PbGe12Si3 (P3m1, #156) by HSE06 -> unit cell volume 372.6 Å³, number of formula units Z 1, volume per atom 23.28 Å³
YPd2Bi (P4/mmm) by PET-MAD-S 1.6 (machine-learned potential) -> volume of the unit cell (Z = 1) 84.80 Å³
rock-salt TiC (Fm-3m, #225) by GFN1-xTB (tight binding) -> volume of the unit cell 78.40 Å³, number of formula units Z 4
CuMg5O6 (C2/m, #12) by HSE06 -> volume of the unit cell 223.9 Å³, number of atoms in the cell 24
TaGeB (Cmcm, #63) by r2SCAN -> cell volume (12 atoms) 149.2 Å³
SrHfNi4Si4 (C2/m, #12) by MACE-MPA-0 (machine-learned potential) -> unit cell volume 300.1 Å³, number of atoms in the cell 20, volume per atom 15.01 Å³
TiVSi2 (Immm) by r2SCAN -> volume of the conventional unit cell 109.1 Å³, number of formula units Z 2
Nb13Pd3 (Amm2) by r2SCAN -> unit cell volume 557.8 Å³, number of atoms in the cell 32
Ca3Ag2Zn (Cmmm, #65) by PBEsol -> cell volume (Z = 2) 287.2 Å³, volume per atom 23.93 Å³
ScAgSSe (R3m) by GAM -> cell volume V (hexagonal axes, Z = 3) 286.7 Å³, volume per atom 23.89 Å³
Ga2HfO5 (P-1) by r2SCAN -> cell volume (32 atoms) 380.5 Å³
TiNb2Ga (P42/mmc, #131) by r2SCAN -> unit cell volume 135.1 Å³, number of formula units Z 2